Computed values

Crystal & Symmetry & Theory & Result \\
\hline
Au2Tl3Br7 & I4/mmm & r2SCAN+rVV10 & DOS at the Fermi level (SOC included) 0.13 per eV per atom \\
Zn4Au3Ir & P4/mmm & r2SCAN & DOS at the Fermi level (SOC included) 0.24 per eV per atom \\
TlRu2Y3 & P4/mmm & r2SCAN & DOS at the Fermi level (SOC included) 0.51 per eV per atom \\
AuSr2GeSi2 & Fmmm & r2SCAN & DOS at the Fermi level (SOC included) 0.12 per eV per atom \\
Hf3P2 & Pnma & r2SCAN & DOS at the Fermi level (SOC included) 0.42 per eV per atom; cohesive energy with SOC 6.23 eV/atom \\
Ba2GaBiAs & P21/m & r2SCAN+rVV10 & DOS at the Fermi level (SOC included) 0.46 per eV per atom \\
beta-Ni3Sb & Fm-3m & r2SCAN & DOS at the Fermi level (SOC included) 0.61 per eV per atom \\
Y2NiPt3Al4 & P-4m2 & r2SCAN & DOS at the Fermi level (SOC included) 0.59 per eV per atom; cohesive energy with SOC 5.32 eV/atom \\
NiTaGe & Pnma & r2SCAN & DOS at the Fermi level (SOC included) 0.46 per eV per atom \\
Mo6WNb5 & Immm & r2SCAN & DOS at the Fermi level (SOC included) 0.53 per eV per atom \\
La2AgTe4 & P21/m & r2SCAN+rVV10 & DOS at the Fermi level (SOC included) 0.11 per eV per atom \\
Bi4In2CaSr2 & C2/m & r2SCAN+rVV10 & DOS at the Fermi level (SOC included) 0.29 per eV per atom \\
Pt2Rh7La3 & R-3m & r2SCAN & DOS at the Fermi level (SOC included) 0.74 per eV per atom; cohesive energy with SOC 5.55 eV/atom \\
V5Mn4Ir & P4/mmm & r2SCAN & DOS at the Fermi level (SOC included) 0.59 per eV per atom; cohesive energy with SOC 4.52 eV/atom \\
HfTiRuIr & F-43m & r2SCAN & DOS at the Fermi level (SOC included) 0.74 per eV per atom; cohesive energy with SOC 6.64 eV/atom \\
Sn4AuCu3Sr2 & P-4m2 & r2SCAN & DOS at the Fermi level (SOC included) 0.37 per eV per atom \\
Y3MgAu3In2 & Amm2 & r2SCAN & DOS at the Fermi level (SOC included) 0.54 per eV per atom \\
Ta4MnS8 & P6_3/mmc & r2SCAN & DOS at the Fermi level (SOC included) 0.33 per eV per atom; cohesive energy with SOC 5.63 eV/atom \\
Al2Cu3CoHf2 & P3m1 & r2SCAN & DOS at the Fermi level (SOC included) 0.45 per eV per atom; cohesive energy with SOC 4.82 eV/atom \\
PtY2Si2 & P4/mbm & r2SCAN & DOS at the Fermi level (SOC included) 0.32 per eV per atom; cohesive energy with SOC 5.59 eV/atom \\
SrAu11Sn & C2/m & r2SCAN & DOS at the Fermi level (SOC included) 0.28 per eV per atom \\
SrMgIr2Ga2 & P-3m1 & r2SCAN & DOS at the Fermi level (SOC included) 0.33 per eV per atom \\
CoTe2 (cobalt ditelluride) & P-3m1 & r2SCAN+rVV10 & DOS at the Fermi level (SOC included) 0.45 per eV per atom \\
HfTiGe & P-62m & r2SCAN & DOS at the Fermi level (SOC included) 0.45 per eV per atom \\
BiPt2Er5 & I4/mcm & r2SCAN & DOS at the Fermi level (SOC included) 0.71 per eV per atom \\
Hf3RhPd2Al3 & P-62m & r2SCAN & DOS at the Fermi level (SOC included) 0.59 per eV per atom \\
AuNb3N & Cmcm & r2SCAN & DOS at the Fermi level (SOC included) 0.62 per eV per atom \\
Pt3Rh2Ru & P2_1/m & r2SCAN & DOS at the Fermi level (SOC included) 1.32 per eV per atom; cohesive energy with SOC 5.35 eV/atom \\
Sn2GaMg4 & P1 & r2SCAN & DOS at the Fermi level (SOC included) 0.30 per eV per atom \\
Fe2RaP2 & I4/mmm & r2SCAN & DOS at the Fermi level (SOC included) 0.10 per eV per atom \\
LaTh5S6 & C2/m & r2SCAN & DOS at the Fermi level (SOC included) 0.58 per eV per atom \\
Al3Pt2Sr & C2/m & r2SCAN & DOS at the Fermi level (SOC included) 0.42 per eV per atom \\